Mn2FeIr (I-4m2)
functional: r²SCAN
μ_0M_s: 0.69 T
spin polarization ratio at the Fermi level: -14 %

Ni13Al2 (P-1, no. 2)
functional: r²SCAN
μ_0M_s: 0.47 T
spin polarization ratio at the Fermi level: -62 %

Cs2NaPuCl6 (I4/m, no. 87)
functional: r2SCAN+rVV10
μ_0M_s: 0.19 T

Cs2PuCl4F2 (C2/m, no. 12)
functional: r2SCAN+rVV10
μ_0M_s: 0.18 T

Ca8GaAl2 (C2/m, no. 12)
functional: r²SCAN
μ_0M_s: 0.027 T
spin polarization ratio at the Fermi level: 56 %

Rb2KPu3O12 (R-3m, no. 166)
functional: r2SCAN+U
μ_0M_s: 0.037 T

Ti3S4 (Cmmm, no. 65)
functional: r²SCAN
μ_0M_s: 0.002 T
spin polarization ratio at the Fermi level: 0.0 %

Ca3Fe7Si6O24 (P1, no. 1)
functional: r2SCAN+U
μ_0M_s: 0.14 T

Sr2VS4 (Pnn2)
functional: r2SCAN+rVV10
μ_0M_s: 0.066 T

Ba6Ga5O (R-3c)
functional: r²SCAN
μ_0M_s: 0.029 T
spin polarization ratio at the Fermi level: -12 %

ZrTiPdIn (P4mm, no. 99)
functional: r²SCAN
μ_0M_s: 0.12 T
spin polarization ratio at the Fermi level: -9 %

Eu2GeO4(CO3) (P-1, no. 2)
functional: r²SCAN
μ_0M_s: 1.01 T